At the GGA-PBEsol level, RbAgS (rubidium silver sulfide) in P6₃/mmc, No. 194 shows an elastic constant C33 of 42.89 GPa, an elastic constant C44 of 15.75 GPa, a Poisson's ratio (Hill average) of 0.269, a longitudinal speed of sound in a polycrystal of 3.664 km/s, a transverse speed of sound in a polycrystal of 2.061 km/s and an elastic Debye temperature of 230.1 K.
At the GGA-PBEsol level, Zr4PdZn in P4/mmm shows an elastic constant C33 of 134.5 GPa, an elastic constant C44 of 75.14 GPa, a Poisson's ratio (Hill average) of 0.324, a longitudinal speed of sound in a polycrystal of 4.911 km/s, a transverse speed of sound in a polycrystal of 2.507 km/s and an elastic Debye temperature of 310.7 K.
At the r²SCAN level, NbAgSi₂ (niobium silver silicide) in P4/nmm, No. 129 shows an elastic constant C33 of 221.2 GPa, an elastic constant C44 of 82.22 GPa, a Poisson's ratio (Hill average) of 0.273, a longitudinal speed of sound in a polycrystal of 6.189 km/s, a transverse speed of sound in a polycrystal of 3.457 km/s and an elastic Debye temperature of 458.8 K.
At the vdW-DF-cx level, hcp holmium shows an elastic constant C33 of 92.6 GPa, an elastic constant C44 of 27.5 GPa and an elastic constant C66 of 27.4 GPa. Measurements on it find a C33 of 81.1 GPa (hcp, 300 K) and a C44 of 26.1 GPa (hcp, 300 K).
At the GGA-PBE level, sylvanite AgAuTe₄ shows an elastic constant C33 of 69.9 GPa, an elastic constant C44 of 14.0 GPa and an elastic constant C66 of 21.7 GPa.
At the HSE level, Hf₂SiO in P6₃/mmc, No. 194 shows an elastic constant C33 of 287.4 GPa, an elastic constant C44 of 109.7 GPa, a Poisson's ratio (Hill average) of 0.275, a longitudinal speed of sound in a polycrystal of 5.117 km/s, a transverse speed of sound in a polycrystal of 2.851 km/s and an elastic Debye temperature of 387.5 K.
At the GGA-PBEsol level, CsK₂OCl in P4/mbm, No. 127 shows an elastic constant C33 of 44.95 GPa, an elastic constant C44 of 8.48 GPa, a Poisson's ratio (Hill average) of 0.259, a longitudinal speed of sound in a polycrystal of 3.389 km/s, a transverse speed of sound in a polycrystal of 1.932 km/s and an elastic Debye temperature of 207.8 K.
According to GGA-PBEsol, Y₂HfN₃ (yttrium hafnium nitride) in I4/mmm, No. 139 has an elastic constant C33 of 430.0 GPa, an elastic constant C44 of 137.2 GPa, a Drude plasma energy (mean over directions) of 5.419 eV, a Drude plasma energy (in the basal plane) of 5.525 eV, a Drude plasma energy (along c) of 5.199 eV and a resistivity times mean free path, ρλ (mean over directions) of 15.16 10⁻¹⁶ Ω m².